HSE predicts that NH4FeCl3 (P1) has a magnitude of the largest Fe magnetic moment within atomic spheres of 3.61 μB. r²SCAN predicts that AcSc(PO4)2 (P-3m1) has a zz component of the P electric-field-gradient tensor in its principal axis system of -1.31 ×10²¹ V/m² and an asymmetry parameter η of the P EFG tensor of 0.00. Measurements on UCuAs2 (P4/nmm) find a density of 10.04 g/cm³ (tetragonal). GGA-PBEsol gives UCuAs2 (P4/nmm) a calculated density of 10.54 g/cm³, an average nearest-neighbor distance of 2.667 Å, a cell parameter a of 3.905 Å, a c-axis length of 9.324 Å and an average of the 8 shortest interatomic distances from the Cu site of 2.631 Å. r²SCAN predicts that TbMgNi intermetallic (Cmcm) has an unscreened plasma frequency of 4.31 eV, a root-mean-square Fermi velocity of 4.86 ×10⁵ m/s, a ρ0λ product of 13.5 ×10⁻¹⁶ Ω m², a minimum plasma energy ħω_p of 3.84 eV, a maximum plasma energy ħω_p of 4.73 eV and a ρ × λ (best axis) of 11.6 ×10⁻¹⁶ Ω m².